At the DFT (r2SCAN) level, V6IrPt in Pm-3 shows a magnetic moment per formula unit of 0.00 μB.

According to SCAN, MgMnO2 in R-3m (remark: not the ground state) has a net moment of 5.0 μB per formula unit.

According to DFT (r2SCAN), K2Co3O4 in C2/c has a magnetic moment of 0.00 μB per formula unit.

According to PBE+U, CsV3SbO9 in Pmn21 (remark: another spin order may be lower) has a magnetic moment of 3.00 μB per formula unit.